Computed values

| Crystal | Space group | Method | Result |
|---|---|---|---|
| SrAm2Se4 | I-42d | r2SCAN+rVV10 | formation energy relative to the convex hull 41 meV atom⁻¹; E_coh 4.55 eV atom⁻¹; total density of states (TDOS) at EF 0.71 per eV per atom; band-structure Sommerfeld coefficient γ_band 11.76 mJ/(mol K²); ρ_calc 8.29 g/cc; formation enthalpy with spin-orbit coupling -2.003 eV atom⁻¹ |
| Ca4Ag2Au | R-3m | r2SCAN | formation energy relative to the convex hull 84 meV atom⁻¹; E_coh 2.87 eV atom⁻¹; total density of states (TDOS) at EF 0.92 per eV per atom; band-structure Sommerfeld coefficient γ_band 15.19 mJ/(mol K²); ρ_calc 4.89 g/cc; formation enthalpy with spin-orbit coupling -0.379 eV atom⁻¹ |
| hexagonal Al₃RhGd₂ | P6₃/mmc | r2SCAN | formation energy relative to the convex hull 0.0 meV atom⁻¹; E_coh 4.79 eV atom⁻¹; total density of states (TDOS) at EF 0.37 per eV per atom; band-structure Sommerfeld coefficient γ_band 5.16 mJ/(mol K²); ρ_calc 7.09 g/cc |
| Cs4KCd3F12 | Im-3m | r2SCAN | formation energy relative to the convex hull 0.0 meV atom⁻¹; E_coh 3.52 eV atom⁻¹; total density of states (TDOS) at EF 0.31 per eV per atom; band-structure Sommerfeld coefficient γ_band 14.4 mJ/(mol K²); ρ_calc 4.99 g/cc |
| orthorhombic Ni₂Sc₂Ge | Immm | r2SCAN | formation energy relative to the convex hull 47 meV atom⁻¹; E_coh 4.91 eV atom⁻¹; total density of states (TDOS) at EF 0.70 per eV per atom; band-structure Sommerfeld coefficient γ_band 8.25 mJ/(mol K²); ρ_calc 5.94 g/cc |
| orthorhombic SnBa | Cmcm | r2SCAN | formation energy relative to the convex hull 0.0 meV atom⁻¹; E_coh 3.50 eV atom⁻¹; total density of states (TDOS) at EF 0.25 per eV per atom; band-structure Sommerfeld coefficient γ_band 1.20 mJ/(mol K²); ρ_calc 5.32 g/cc; formation enthalpy with spin-orbit coupling -0.849 eV atom⁻¹ |
| tetragonal Ir₁₂CoMn₃ | P4/mmm | r2SCAN | formation energy relative to the convex hull 30 meV atom⁻¹; E_coh 6.41 eV atom⁻¹; total density of states (TDOS) at EF 0.87 per eV per atom; band-structure Sommerfeld coefficient γ_band 33.0 mJ/(mol K²); ρ_calc 18.99 g/cc; formation enthalpy with spin-orbit coupling -0.175 eV atom⁻¹ |
| orthorhombic Ga₂ZnCuSr₂ | Ibam | r2SCAN | formation energy relative to the convex hull 47 meV atom⁻¹; E_coh 2.79 eV atom⁻¹; total density of states (TDOS) at EF 0.52 per eV per atom; band-structure Sommerfeld coefficient γ_band 7.38 mJ/(mol K²); ρ_calc 5.15 g/cc |
| tetragonal Ni₂YGe₃ | I4/mmm | r2SCAN | formation energy relative to the convex hull 12 meV atom⁻¹; E_coh 4.76 eV atom⁻¹; total density of states (TDOS) at EF 0.48 per eV per atom; band-structure Sommerfeld coefficient γ_band 6.84 mJ/(mol K²); ρ_calc 7.18 g/cc |
| orthorhombic Mo₂YSiC | Cmcm | r2SCAN | formation energy relative to the convex hull 23 meV atom⁻¹; E_coh 6.02 eV atom⁻¹; total density of states (TDOS) at EF 0.44 per eV per atom; band-structure Sommerfeld coefficient γ_band 5.20 mJ/(mol K²); ρ_calc 6.61 g/cc |
| rhombohedral SnAg₇Se₆ | R3 | r2SCAN | formation energy relative to the convex hull 80 meV atom⁻¹; E_coh 2.88 eV atom⁻¹; total density of states (TDOS) at EF 0.68 per eV per atom; band-structure Sommerfeld coefficient γ_band 22.5 mJ/(mol K²); ρ_calc 7.09 g/cc; formation enthalpy with spin-orbit coupling -0.128 eV atom⁻¹ |
| Au8Al2Ge | C2/m | r2SCAN | formation energy relative to the convex hull 70 meV atom⁻¹; E_coh 3.62 eV atom⁻¹; total density of states (TDOS) at EF 0.25 per eV per atom; band-structure Sommerfeld coefficient γ_band 6.6 mJ/(mol K²); ρ_calc 14.86 g/cc; formation enthalpy with spin-orbit coupling -0.131 eV atom⁻¹ |
| orthorhombic Y₄CS₂ | Cmmm | r2SCAN | formation energy relative to the convex hull 46 meV atom⁻¹; E_coh 5.81 eV atom⁻¹; total density of states (TDOS) at EF 0.41 per eV per atom; band-structure Sommerfeld coefficient γ_band 6.86 mJ/(mol K²); ρ_calc 4.51 g/cc |
| PbNiOsO6 | P312 | r2SCAN+U | formation energy relative to the convex hull 34 meV atom⁻¹; total density of states (TDOS) at EF 0.08 per eV per atom; band-structure Sommerfeld coefficient γ_band 1.62 mJ/(mol K²); ρ_calc 7.80 g/cc; formation enthalpy with spin-orbit coupling -1.137 eV atom⁻¹ |
| orthorhombic Os₃ScB₄ | Cmcm | r2SCAN | formation energy relative to the convex hull 27 meV atom⁻¹; E_coh 7.14 eV atom⁻¹; total density of states (TDOS) at EF 0.20 per eV per atom; band-structure Sommerfeld coefficient γ_band 3.68 mJ/(mol K²); ρ_calc 12.82 g/cc; formation enthalpy with spin-orbit coupling -0.479 eV atom⁻¹ |
| Ba3Sr3AgZn2 | P-62m | r2SCAN | formation energy relative to the convex hull 73 meV atom⁻¹; E_coh 2.01 eV atom⁻¹; total density of states (TDOS) at EF 0.80 per eV per atom; band-structure Sommerfeld coefficient γ_band 17.01 mJ/(mol K²); ρ_calc 4.14 g/cc |
| tetragonal Nb₃Si₂ | P4/mbm | r2SCAN | formation energy relative to the convex hull 16 meV atom⁻¹; E_coh 6.43 eV atom⁻¹; total density of states (TDOS) at EF 0.66 per eV per atom; band-structure Sommerfeld coefficient γ_band 7.75 mJ/(mol K²); ρ_calc 7.01 g/cc |
| hexagonal Al₃Co | P6₃/mmc | r2SCAN | formation energy relative to the convex hull 0.0 meV atom⁻¹; E_coh 4.24 eV atom⁻¹; total density of states (TDOS) at EF 0.17 per eV per atom; band-structure Sommerfeld coefficient γ_band 1.60 mJ/(mol K²); ρ_calc 4.22 g/cc |
| CaLaIn | P63/mmc | r2SCAN | formation energy relative to the convex hull 0.0 meV atom⁻¹; E_coh 3.37 eV atom⁻¹; total density of states (TDOS) at EF 0.15 per eV per atom; band-structure Sommerfeld coefficient γ_band 1.08 mJ/(mol K²); ρ_calc 5.05 g/cc |
| monoclinic Al₂Ba₂Sb₃ | C2/m | r2SCAN+rVV10 | formation energy relative to the convex hull 81 meV atom⁻¹; E_coh 3.66 eV atom⁻¹; total density of states (TDOS) at EF 0.22 per eV per atom; band-structure Sommerfeld coefficient γ_band 3.71 mJ/(mol K²); ρ_calc 4.97 g/cc; formation enthalpy with spin-orbit coupling -0.757 eV atom⁻¹ |
| cubic Nb₄Ba₃O₁₂ | Im3̄m | r2SCAN | formation energy relative to the convex hull 11 meV atom⁻¹; E_coh 6.58 eV atom⁻¹; total density of states (TDOS) at EF 0.20 per eV per atom; band-structure Sommerfeld coefficient γ_band 8.7 mJ/(mol K²); ρ_calc 6.09 g/cc |
| orthorhombic Ni₂SrB₂ | Cmcm | r2SCAN | formation energy relative to the convex hull 0.0 meV atom⁻¹; E_coh 5.09 eV atom⁻¹; total density of states (TDOS) at EF 0.34 per eV per atom; band-structure Sommerfeld coefficient γ_band 3.95 mJ/(mol K²); ρ_calc 5.02 g/cc |
| TaFeRhPt | Pmmm | r2SCAN | formation energy relative to the convex hull 16 meV atom⁻¹; E_coh 6.46 eV atom⁻¹; total density of states (TDOS) at EF 0.30 per eV per atom; band-structure Sommerfeld coefficient γ_band 2.80 mJ/(mol K²); ρ_calc 15.4 g/cc; formation enthalpy with spin-orbit coupling -0.529 eV atom⁻¹ |
| orthorhombic Cr₅V₆Ge | Immm | r2SCAN | formation energy relative to the convex hull 71 meV atom⁻¹; E_coh 4.18 eV atom⁻¹; total density of states (TDOS) at EF 0.75 per eV per atom; band-structure Sommerfeld coefficient γ_band 21.1 mJ/(mol K²); ρ_calc 6.87 g/cc |